{"formula": "intermetallic RhCu6", "sg": "R-3m", "xc": "r2SCAN", "formation enthalpy [eV atom⁻¹]": 0.04}
{"formula": "AgBi2Se3Cl", "sg": "P21/m", "case": "F incorporated on the Se sublattice (F(Se)), 2e site (0.69, 0.25, 0.59)", "xc": "HSE06", "ε(+1/0) − E_v [eV]": 1.10, "E_c − ε(+1/0) [eV]": 0.00}
{"formula": "CdSe/ZnTe on ZnTe(001)", "xc": "HSE06 with spin–orbit coupling", "E_c(second layer) - E_c(first layer) [eV]": 1.375, "E_v(first layer) - E_v(second layer) [eV]": -0.768, "calculated energy gap of the first layer [eV]": 1.381, "calculated energy gap of the second layer [eV]": 1.989, "measured": "the interface of ZnTe with CdSe: conduction band offset = 1.35 eV (ZnTe's edge is the higher, film), valence band offset = 0.64 eV (in size)"}
{"formula": "scandium iridium oxide (Sc5Ir2O12)", "sg": "C2/m", "xc": "PBE0", "net magnetic moment μ [μB per atom]": 0.00}
{"formula": "Au7P10I", "sg": "P-62m", "xc": "r2SCAN", "bulk modulus [GPa]": 89}
{"formula": "potassium mercury tin telluride (K2HgSnTe4)", "sg": "I-42m", "xc": "r2SCAN", "formation enthalpy [eV atom⁻¹]": -0.70}
{"formula": "intermetallic Mg6GaAl", "sg": "Amm2", "xc": "r2SCAN", "number of electrons outside the atoms per formula unit": 2.22}
{"formula": "intermetallic Hf4ZnSn", "sg": "P4/mmm", "case": "superlattice with 1/1 periodicity", "xc": "vdW-DF3-opt1", "formation enthalpy [eV atom⁻¹]": -0.20}
{"formula": "intermetallic CrRh4", "sg": "I4/m", "case": "+1% [100] uniaxial strain", "xc": "r2SCAN+rVV10", "near-Fermi-level density of states (DOS, window half-width ≈ 0.2 eV) [states/eV per atom]": 0.958, "spin polarisation of the electronic states near the Fermi level [%]": 23.89, "maximum spin magnetic moment on a single atom [μB]": 2.857}
{"formula": "InxAl1−xP (x = 0.631)", "sg": "F-43m", "case": "chemically disordered alloy", "xc": "r2SCAN+rVV10", "average In–P nearest-neighbor distance [Å]": 2.54, "average Al–P nearest-neighbor distance [Å]": 2.39}
{"formula": "zinc blende gallium arsenide", "sg": "F-43m", "case": "Zn incorporated on the Ga sublattice complexed with an As antisite on the Ga site (Zn(Ga)–As(Ga))", "xc": "HSE06", "pairing energy (As(Ga)^{+2} + Zn(Ga)^{-1} ⇌ (As(Ga)–Zn(Ga))^{+1}, isolated defects minus complex) [eV]": 0.58, "pairing energy (As(Ga)^{+1} + Zn(Ga)^{-1} ⇌ (As(Ga)–Zn(Ga))^{0}, isolated defects minus complex) [eV]": 0.31, "pairing energy (As(Ga)^{0} + Zn(Ga)^{-1} ⇌ (As(Ga)–Zn(Ga))^{-1}, isolated defects minus complex) [eV]": 0.05}
{"formula": "NaCaSbCl6", "sg": "P312", "xc": "TASK", "conduction-band effective mass [m_e]": 2.25}